Calculated properties

NiGaGe (space group #216) | DFT-r2SCAN | magnetic moment per formula unit: 0.00 μB
Gd₂PdAl₃ (space group #11) | DFT-r2SCAN (remark: the magnetic order is undecided) | magnetic moment per formula unit: 0.00 μB
Pb₂FeN₂ (space group #139) | DFT (LDA) (remark: another spin order may be lower) | magnetic moment per formula unit: 3.20 μB
La₂YGa₃O₉ (space group #158) | DFT-r2SCAN | magnetic moment per formula unit: 0.00 μB
Na₂CdSn (space group #194) | DFT-r2SCAN | magnetic moment per formula unit: 0.00 μB
La₂NiAuSn₂ (space group #156) | DFT-r2SCAN | magnetic moment per formula unit: 0.00 μB
Cu₂CdO₄ (space group #88) | r2SCANh | magnetic moment per formula unit: 0.00 μB
VCrO₂F₂ (space group #15) | PBE+U (remark: another spin order may be lower) | magnetic moment per formula unit: 5.00 μB
Mn₃Hg₃S₄Te₂ (space group #156) | DFT-PBEsol (remark: another spin order may be lower) | magnetic moment per formula unit: 14.83 μB
Y₃NiTe₂ (space group #12) | DFT-r2SCAN | magnetic moment per formula unit: 0.00 μB
TiWCo4 (space group F-43m) | DFT-PBEsol | magnetic moment per formula unit: 1.26 μB
In₉Se₈ (space group #166) | r2SCAN+rVV10 | magnetic moment per formula unit: 0.00 μB
YTh₂As₂Se (space group #71) | r2SCAN+rVV10 | magnetic moment per formula unit: 0.00 μB
Tl₂AgScCl₆ (space group #12) | r2SCAN+rVV10 | magnetic moment per formula unit: 0.00 μB
B20 MnSi (space group P213) | DFT (LDA) | magnetic moment per formula unit: 1.04 μB
K₃NaVBr₆ (space group #166) | r2SCAN+U+rVV10 | magnetic moment per formula unit: 0.00 μB
inverse Heusler Fe₂CoGa | OFR2 | magnetic moment per formula unit: 5.37 μB
Ti₃NiCu₂ (space group #164) | DFT-PBEsol | magnetic moment per formula unit: 0.00 μB
Cr₃Te₂S₂ (space group #12) | DFT-r2SCAN | magnetic moment per formula unit: 10.00 μB
Zn₄InGaO₇ (space group #194) | DFT-r2SCAN | magnetic moment per formula unit: 0.00 μB
Mg₂SeS (space group #115) | DFT-r2SCAN | magnetic moment per formula unit: 0.00 μB
Cs2HfO2(O2) (space group Cmcm) | DFT-r2SCAN | magnetic moment per formula unit: 0.00 μB
Ni₅Pd₄ (space group #139) | DFT-r2SCAN | magnetic moment per formula unit: 5.48 μB
Cu₂Ga₂Te₃Se (space group #5) | HSE06+D3 | magnetic moment per formula unit: 0.00 μB
Sc₂S₃ (space group #167) | DFT-r2SCAN | magnetic moment per formula unit: 0.00 μB
BaAgCuO₄ (space group #38) | r2SCAN+rVV10 | magnetic moment per formula unit: 0.00 μB
Ba₂CuSe₃ (space group #174) | PW91 (remark: another spin order may be lower) | magnetic moment per formula unit: 0.82 μB
Zr₂ZnN (space group #194) | r2SCAN+rVV10 | magnetic moment per formula unit: 0.00 μB
Y4ZrRh5 (space group P4/mmm) | DFT-r2SCAN | magnetic moment per formula unit: 0.00 μB
Y₃CuAs₂O₂ (space group #62) | r2SCAN+rVV10 | magnetic moment per formula unit: 0.00 μB
CuFeSe₂ (space group #111) | HSEsol (remark: in its own antiferromagnetic order) | magnetic moment per formula unit: 0.00 μB
BaAu₂SnS₄ (space group #20) | r2SCAN+rVV10 | magnetic moment per formula unit: 0.00 μB